We ran PBEsol on CsLaSn2O6 (I-42m) and found that its unit cell volume is 277.7 Å³ and its number of atoms in the cell is 20. When monoclinic F8 Na2 Zn3 (C2/m, no. 12) is calculated with r2SCAN, the unit cell volume is 334.9 Å³ and the number of atoms in the cell is 26. We ran SevenNet-l3i5 (machine-learned potential) on tetragonal In4 N1 P2 Sb1 (P-4m2, no. 115) and found that its unit cell volume is 202.6 Å³, its number of formula units Z is 1 and its volume per atom is 25.32 Å³. We ran PBEsol on tetragonal Al1 La2 Ni4 Si3 (P-4m2, no. 115) and found that its unit cell volume is 159.9 Å³ and its number of atoms in the cell is 10. When rhombohedral Al1 Ga3 O6 (R3, no. 146) is calculated with GFN1-xTB (tight binding), the unit cell volume (hexagonal axes) is 309.9 Å³, the number of formula units Z is 3 and the volume per atom is 10.33 Å³. When tetragonal Co1 Ge2 Pd1 Y1 (I-4m2, no. 119) is calculated with r2SCAN, the volume of the unit cell is 172.1 Å³ and the number of atoms in the cell is 10. When TaTiHfNb3Si4 (Pm) is calculated with r2SCAN, the volume of the conventional unit cell (10 atoms) is 159.6 Å³ and the volume per atom is 15.96 Å³. We ran PET-MAD-S 1.6 (machine-learned potential) on PO2 (Fm-3m) and found that its unit-cell volume (Z = 4) is 104.4 Å³. We ran LDA on Zn5S3SeTe (Imm2) and found that its volume of the conventional unit cell is 416.5 Å³ and its number of formula units Z is 2. When orthorhombic Al2 Li6 Mg1 (Pnnm, no. 58) is calculated with r2SCAN, the volume of the conventional unit cell (Z = 2) is 310.5 Å³ and the volume per atom is 17.25 Å³. When monoclinic Hf1 Mo2 N4 Nb1 (P2/m, no. 10) is calculated with PBEsol, the conventional cell volume (8 atoms) is 83.47 Å³ and the volume per atom is 10.43 Å³. We ran rev-vdW-DF2 on orthorhombic Al1 P1 Te4 (I222, no. 23) and found that its unit cell volume (Z = 2) is 387.5 Å³ and its volume per atom is 32.29 Å³. We ran LDA on tetragonal In2 N1 P1 (P-4m2, no. 115) and found that its unit cell volume (Z = 1) is 78.10 Å³. When monoclinic S2 Se5 Te1 W4 (Cm, no. 8) is calculated with r²SCAN+rVV10, the volume of the conventional unit cell (24 atoms) is 495.6 Å³. When trigonal Al4 Fe3 Mn2 (P-3m1, no. 164) is calculated with PBEsol, the unit-cell volume is 106.6 Å³, the number of formula units Z is 1 and the volume per atom is 11.84 Å³. When trigonal Si3 Sn1 (P3m1, no. 156) is calculated with PET-OMat-S (machine-learned potential), the unit cell volume is 95.73 Å³ and the number of formula units Z is 1. We ran PBEsol on PdP2 (C2/c) and found that its volume of the conventional unit cell is 196.7 Å³ and its number of atoms in the cell is 12. We ran r2SCAN on GdRhAl (Pnma) and found that its unit cell volume (12 atoms) is 232.1 Å³. When tetragonal ordered W0.5Mo0.5O3 (P4mm, no. 99) is calculated with vdW-DF-cx, the cell volume (8 atoms) is 112.7 Å³. We ran PBEsol on TiNbPd8 (P4/m) and found that its unit cell volume is 147.5 Å³, its number of formula units Z is 1 and its volume per atom is 14.75 Å³. We ran r²SCAN+D3(BJ) on orthorhombic Cu1 In1 O1 (Cmme, no. 67) and found that its volume of the unit cell (12 atoms) is 205.0 Å³. When tetragonal In2 Mg2 Sr1 (I4/mmm, no. 139) is calculated with r2SCAN, the conventional cell volume (10 atoms) is 284.0 Å³. When rhombohedral Br8 Cs1 Cu1 In2 (R-3, no. 148) is calculated with r²SCAN+rVV10, the cell volume (hexagonal axes) is 1138 Å³ and the number of atoms in the cell is 36. We ran PBEsol on monoclinic Cd1 Hg2 Te3 (C2, no. 5) and found that its volume of the unit cell (Z = 2) is 358.8 Å³.